1. MoO₆PbSn (P312): SevenNet-0 (machine-learned potential) volume of the conventional unit cell 136.2 Å³, number of atoms in the cell 9
2. Hf₃IrZr₂ (R3̄m): HSE06 hybrid DFT volume of the conventional unit cell (hexagonal axes) 384.3 Å³, number of atoms in the cell 18
3. cubic Laves phase EuPt₂: DFT (PBEsol) volume of the conventional unit cell 449.5 Å³, number of atoms in the cell 24, volume per atom 18.73 Å³
4. Sb2Se (P4/nmm): PBE+D3(BJ) volume of the conventional unit cell 152.2 Å³, number of atoms in the cell 6
5. FeMnP₂Zr (I4̄m2): r2SCAN meta-GGA volume of the conventional unit cell (Z = 2) 128.7 Å³, volume per atom 12.87 Å³
6. HfO₄W (P4/mmm): SevenNet-0 (machine-learned potential) volume of the conventional unit cell (Z = 1) 65.50 Å³, volume per atom 10.92 Å³
7. CS₂Y₃ (P3̄m1): DFT (PBEsol) volume of the conventional unit cell (Z = 1) 114.1 Å³
8. L12 scandium trialuminide: PET-MAD (a learned potential that was trained on r²SCAN), at its own relaxed structure and not DFT's volume of the conventional unit cell 68.80 Å³, number of formula units Z 1, volume per atom 17.20 Å³
9. Cd₃S₂Te (P3m1): vdW-DF volume of the conventional unit cell (Z = 1) 187.5 Å³
10. CrIn4 (Im-3m): HISS volume of the conventional unit cell 229.9 Å³, number of atoms in the cell 10
11. CoO₂Zn (R3m): r²SCAN+U volume of the conventional unit cell (hexagonal axes) 142.3 Å³, number of formula units Z 3, volume per atom 11.86 Å³
12. Xe (Im-3m): r²SCAN+D3(BJ) volume of the conventional unit cell (2 atoms) 125.4 Å³